r2SCAN+DMFT at 600 K with a fixed double counting, paramagnetic run on CoNi2B [Pnma], double counting: fixed, bands: r2scan, kelvin: 600 finished: computed paramagnetic-phase band gap from dynamical mean-field theory = 0.0 eV, maximum single-axis long-lived local moment of the paramagnetic phase from DMFT = 0.54 μ_B, largest DMFT instantaneous on-site magnetic moment (z component) = 1.48 μ_B
PBEsol+DMFT at 600 K with a fixed double counting, paramagnetic run on TiHg2 [P6/mmm, #191] finished: computed paramagnetic-phase band gap from dynamical mean-field theory = 0.0 eV, DMFT quasiparticle mass enhancement m*/m_b = 1.83, DMFT-calculated electronic heat capacity coefficient per f.u. = 15.1 mJ/(mol K²), largest DMFT instantaneous on-site magnetic moment (z component) = 1.97 μ_B, maximum single-axis long-lived local moment of the paramagnetic phase from DMFT = 0.94 μ_B
PBEsol+DMFT at 600 K with a fixed double counting, paramagnetic run on Hf2VC3 [Immm, #71] finished: computed paramagnetic-phase band gap from dynamical mean-field theory = 0.0 eV, DMFT quasiparticle mass enhancement m*/m_b = 1.17, DMFT-calculated electronic heat capacity coefficient per f.u. = 6.3 mJ/(mol K²), largest DMFT instantaneous on-site magnetic moment (z component) = 1.75 μ_B, maximum single-axis long-lived local moment of the paramagnetic phase from DMFT = 0.19 μ_B
r2SCAN+DMFT at 600 K with a fixed double counting, paramagnetic run on TiV2C2 [R-3m, #166], double counting: fixed, bands: r2scan, kelvin: 600 finished: computed paramagnetic-phase band gap from dynamical mean-field theory = 0.0 eV, DMFT quasiparticle mass enhancement m*/m_b = 1.20, long-time μ_loc (DMFT) = 0.10 μ_B, instantaneous local moment from dynamical mean-field theory = 1.715 μ_B
PBEsol+DMFT at 600 K with a fixed double counting, paramagnetic run on CuCoSe2 [Cm, #8], double counting: fixed, bands: pbesol, kelvin: 600 finished: computed paramagnetic-phase band gap from dynamical mean-field theory = 0.0 eV, DMFT quasiparticle mass enhancement m*/m_b = 2.79, DMFT-calculated electronic heat capacity coefficient per f.u. = 29.5 mJ/(mol K²), maximum single-axis long-lived local moment of the paramagnetic phase from DMFT = 1.44 μ_B, largest DMFT instantaneous on-site magnetic moment (z component) = 1.91 μ_B
r2SCAN+DMFT at 600 K with a fixed double counting, paramagnetic run on NiFe5B16N16S6 [C2, #5], double counting: fixed, bands: r2scan, kelvin: 600 finished: computed paramagnetic-phase band gap from dynamical mean-field theory = 0.0 eV, maximum single-axis long-lived local moment of the paramagnetic phase from DMFT = 1.26 μ_B, largest DMFT instantaneous on-site magnetic moment (z component) = 2.25 μ_B
r2SCAN+DMFT at 600 K with a fixed double counting, paramagnetic run on Co4Ni7PtH [P4/mmm, #123], double counting: fixed, bands: r2scan, kelvin: 600 finished: computed paramagnetic-phase band gap from dynamical mean-field theory = 0.0 eV, maximum single-axis long-lived local moment of the paramagnetic phase from DMFT = 0.91 μ_B, largest DMFT instantaneous on-site magnetic moment (z component) = 1.63 μ_B
PBEsol+DMFT at 600 K with a fixed double counting, paramagnetic run on LuScVFe3 [P6_3mc, #186], double counting: fixed, bands: pbesol, kelvin: 600 finished: computed paramagnetic-phase band gap from dynamical mean-field theory = 0.0 eV, DMFT quasiparticle mass enhancement m*/m_b = 2.04, DMFT-calculated electronic heat capacity coefficient per f.u. = 65.7 mJ/(mol K²), maximum single-axis long-lived local moment of the paramagnetic phase from DMFT = 0.95 μ_B, largest DMFT instantaneous on-site magnetic moment (z component) = 2.04 μ_B